Calculated properties

Ti5Pt3 in P-4m2 by PET-OMat-S (machine-learned potential) → elastic constant C44 68.55 GPa, Poisson's ratio (Hill average) 0.308, longitudinal speed of sound in a polycrystal 5.115 km/s, transverse speed of sound in a polycrystal 2.692 km/s, elastic Debye temperature 357.2 K